Calculated properties

r2SCAN meta-GGA gives HfCrAs (space group P-62m) a calculated SOC-corrected band gap of 0.00 eV. HSE06 hybrid DFT gives Sr3Ta5O15 (space group P4/mbm) a calculated SOC-corrected band gap of 0.00 eV. HSE06 hybrid DFT predicts that Y5Bi4Sb (space group Immm, #71) has a calculated SOC-corrected band gap of 0.00 eV. HSE06 hybrid DFT predicts that a configurationally random alloy of Zr0.75Hf0.25O2 (space group P21/c, #14) has a calculated SOC-corrected band gap of 5.27 eV, a calculated Eg^dir of 5.33 eV and a calculated bowing constant of the band gap of 0.31 eV. HSE06 hybrid DFT predicts that a configurationally random alloy of Cu0.25Ag0.75AlSe2 (space group I-42d, #122) has a calculated SOC-corrected band gap of 2.18 eV and a calculated bowing constant of the band gap of 0.47 eV. r2SCAN meta-GGA gives Ho5Os4Ge10 (space group P4/mbm, #127) (remark: 4f levels left out) a calculated SOC-corrected band gap of 0.00 eV. HSE06 hybrid DFT gives SnRu15C64O64 (space group C2/m, #12) a calculated SOC-corrected band gap of 0.67 eV. r2SCAN meta-GGA gives Na4ScPu3S8 (space group R-3m) a calculated SOC-corrected band gap of 0.59 eV.